Calculated properties

When Ba<sub>2</sub>SmMoO<sub>6</sub> [Fm-3m, No. 225] is calculated with PBE, the unit cell volume (Z = 4) is 624.4 Å³. We ran PBEsol on TaSi<sub>3</sub>C<sub>4</sub> [P3m1, No. 156] and found that its unit cell volume (Z = 1) is 90.46 Å³. We ran r2SCAN+rVV10 on Bi3Sb [R3m] and found that its unit-cell volume (hexagonal axes) is 411.8 Å³ and its number of atoms in the cell is 12. When GaIn<sub>6</sub>Sb<sub>2</sub>As<sub>5</sub> [R3m, No. 160] is calculated with PBEsol, the cell volume (hexagonal axes) is 1227 Å³, the number of atoms in the cell is 42 and the volume per atom is 29.21 Å³. When RuSi [P-6m2, No. 187] is calculated with rSCAN, the unit-cell volume (2 atoms) is 26.56 Å³ and the volume per atom is 13.28 Å³. We ran r2SCAN on matlockite (PbFCl) and found that its volume of the unit cell is 119.8 Å³, its number of formula units Z is 2 and its volume per atom is 19.96 Å³. We ran r2SCAN on TaCu<sub>5</sub> [R-3c, No. 167] and found that its unit-cell volume (hexagonal axes) is 456.4 Å³, its number of atoms in the cell is 36 and its volume per atom is 12.68 Å³. We ran PBEsol on Ga4SeS3Te2 [Cm] and found that its cell volume V is 518.8 Å³ and its number of formula units Z is 2.